[r2SCAN+rVV10] Ag₂AuAsTe₄ [P2/m, monoclinic]: field gradient Vzz (As) = 1.10 ×10²¹ V/m², field gradient's asymmetry (As) = 0.29, quadrupole coupling size (As) = 8.24 MHz, highest NQR line (As) = 4.17 MHz
[r²SCAN] Rb₃Mg₂SnF₉ [P3̄m1, trigonal]: field gradient Vzz (Mg) = 0.142 ×10²¹ V/m², field gradient's asymmetry (Mg) = 0.00, quadrupole coupling size (Mg) = 0.684 MHz, highest NQR line (Mg) = 0.205 MHz, field gradient Vzz (Sn) = -2.10 ×10²¹ V/m², field gradient's asymmetry (Sn) = 0.00
[r²SCAN] La₂Rh₃Sn [R3̄m, rhombohedral]: field gradient Vzz (La) = 8.37 ×10²¹ V/m², field gradient's asymmetry (La) = 0.00, quadrupole coupling size (La) = 41.7 MHz, highest NQR line (La) = 8.93 MHz, field gradient Vzz (Rh) = 9.04 ×10²¹ V/m², field gradient's asymmetry (Rh) = 0.56
[r²SCAN] V₄Ru₅Zn [P4/mmm, tetragonal]: field gradient Vzz (Zn) = -1.06 ×10²¹ V/m², field gradient's asymmetry (Zn) = 0.00, quadrupole coupling size (Zn) = 3.11 MHz, highest NQR line (Zn) = 0.934 MHz